DFT results

Compound & Symmetry & Method & Remark & Lead of the best antiparallel order over parallel spins by the RPA [meV per magnetic atom] \\
\hline
Ti2V4O9 & P-3c1 & derived from the RPA on the spins' coupling (on r2SCAN+U's orbitals) & - & 92 \\
NiO4Sb2 & P4_2/mbc, no. 135 & derived from the RPA on the spins' coupling (on r2SCAN+U's orbitals) & too small to rank the orders & 4.7 \\